1. Heusler LiAg₂Sn: PET-OMat-S (machine-learned potential) conventional cell volume (Z = 4) 300.1 Å³, volume per atom 18.76 Å³
2. Ge3ZrO8 (I-42m): DFT (PBEsol) conventional cell volume (24 atoms) 240.9 Å³
3. ZnZrBr₆ (R3̄): PET-OMat-S (machine-learned potential) conventional cell volume (hexagonal axes, Z = 3) 712.4 Å³
4. ZrSiO₃ (R3̄): r2SCAN+U+rVV10 conventional cell volume (hexagonal axes) 363.3 Å³, number of formula units Z 6